At the r²SCAN level, CdP2 (space group I4122) shows a bulk elastic modulus of 53 GPa.